amorphous Si91Al9 oxynitride with 84% N by r²SCAN+rVV10 (remark: a learned potential made the glass) → density 2.960 g/cm³, Young's modulus 219.750 GPa, mean coordination of the cations 4.047, mean bond length 1.744 Å, formation energy -1.339 eV/atom
Mo2S3 (P21/m), +1.5% biaxial strain in the (001) plane by r2SCAN meta-GGA → lattice constant a 6.233 Å, lattice constant b 3.254 Å, lattice constant c 8.614 Å, density 5.626 g/cm³, mean distance to the nearest neighbour 2.384 Å, shortest distance from Mo to its first shell of neighbours 2.325 Å [experimental value: unstrained Mo2S3 (monoclinic, P21/m): density = 5.91 g/cm³]
rhombohedral Sr₆CaSn(BO₃)₆ (R3̄), conduction-band electrons by r²SCAN+SOC → Seebeck coefficient at 900 K (doping 1e+18 per cm³) -587 μV/K, Seebeck coefficient at 900 K (doping 1e+19 per cm³) -389 μV/K, Seebeck coefficient at 900 K (doping 1e+20 per cm³) -199 μV/K, Seebeck coefficient at 900 K (doping 1e+21 per cm³) -44 μV/K
scheelite-type potassium tetraoxotechnetate(VII), molybdenum at the technetium position (Mo_Tc) by r²SCAN with HSE06 band edges (remark: further charges may be stable) → transition level above valence band (0/-1) 2.76 eV, transition level below conduction band (0/-1) 2.01 eV
triclinic Gd₅Y₁₁O₂₄ (P1) by r²SCAN and HSE06 → strongest infrared line 353 cm-1, strongest infrared line's intensity 3887 km/mol, total infrared intensity 33506 km/mol, highest polar longitudinal frequency 619 cm-1
tetragonal Mn₂AgAu₉ (P4/mmm) by r2SCAN meta-GGA → mean Bader charge (Mn) 1.09 e, mean Bader charge (Ag) 0.27 e, mean Bader charge (Au) -0.27 e
monoclinic Ba₃As₂P₄O₁₆ (C2/c), self-trapped hole polaron by r2SCAN meta-GGA → trapping energy 1.01 eV, level above valence band 2.45 eV, distortion energy 1.44 eV
tetragonal Cu₂CrS₄ (P4̄2m), nanosheet, 3L by rVV10 → cleavage energy 0.40 J/m²